Simulation summary

Ti3Se2Te4 in P-3m1 by rVV10 => unit cell volume 233.8 Å³, number of atoms in the cell 9
sodium peroxide in Cmce by GGA-PBEsol => volume of the conventional unit cell 207.2 Å³, number of atoms in the cell 16
Ge4SeS7 in Cc by optB86b-vdW => unit-cell volume 1211 Å³, number of formula units Z 4
InMgN in P4/nmm by rev-vdW-DF2 => cell volume V (Z = 2) 95.91 Å³
ReCoBe in Imma by r²SCAN => volume of the unit cell 126.8 Å³, number of formula units Z 4
Na3Co2SbO6 in C2/m by r²SCAN+U => unit-cell volume 265.9 Å³, number of formula units Z 2, volume per atom 11.08 Å³
wurtzite CdS in P63mc by MACE-MPA-0 (machine-learned potential) => unit cell volume (4 atoms) 105.3 Å³
InAlB2As4 in I-42m by MACE-MPA-0 (machine-learned potential) => conventional cell volume 314.3 Å³, number of formula units Z 2
LuNaO2 in P6_3/mmc by GGA-PBE => conventional cell volume 109.4 Å³, number of atoms in the cell 8, volume per atom 13.67 Å³
MgZr3Ir2NiAlGa in Pm by r²SCAN => unit cell volume (9 atoms) 154.5 Å³, volume per atom 17.16 Å³
MgZn3Ge2O8 in Cm by rigid-ion Morse (force field) => volume of the unit cell (28 atoms) 266.7 Å³, volume per atom 9.527 Å³
VGaNi3Se8 in R3m by PET-OMat-S (machine-learned potential) => volume of the conventional unit cell (hexagonal axes) 781.9 Å³, number of atoms in the cell 39
niobia in Pmmn by GGA-PBEsol => unit cell volume 195.0 Å³, number of atoms in the cell 14
dicesium trisulfide in Cmc2_1 by r²SCAN+rVV10 => unit cell volume 667.4 Å³, number of atoms in the cell 20, volume per atom 33.37 Å³
YIn3Cu4O8 in R-3m by PET-OMAD-S (machine-learned potential) => volume of the conventional unit cell (hexagonal axes) 672.9 Å³, number of formula units Z 3, volume per atom 14.02 Å³
ThLi2Rb2O4 in C2/m by SevenNet-l3i5 (machine-learned potential) => cell volume (18 atoms) 316.3 Å³, volume per atom 17.57 Å³
MnMgBr6 in P312 by GGA-PBEsol => volume of the conventional unit cell 198.0 Å³, number of formula units Z 1
Ag2RaSiS4 in I-42m by PET-MAD-S 1.6 (machine-learned potential) => cell volume V 388.0 Å³, number of formula units Z 2
BaTeWO6 in P3 by PET-OMat-S (machine-learned potential) => volume of the unit cell 154.6 Å³, number of formula units Z 1
V4Hf2Ge3C3 in C2/c by r²SCAN => unit-cell volume 622.6 Å³, number of atoms in the cell 48
Cu2AgPS4 in Pmn2_1 by MACE-MPA-0 (machine-learned potential) => cell volume V (Z = 2) 303.3 Å³
ZrYGe in P4/nmm by GGA-PBEsol => unit cell volume (Z = 2) 134.2 Å³
double perovskite RuErBa2O6 by r²SCAN => cell volume V 574.4 Å³, number of formula units Z 4
delta′-niobium mononitride in P6_3/mmc by BLYP => volume of the unit cell 44.58 Å³, number of atoms in the cell 4, volume per atom 11.15 Å³